Q: What does PET-OMat-S (machine-learned potential) give for Pb₄GeSe₂Te₃ in R3m?
A: The mean atomic volume is 31.7 Å³/atom.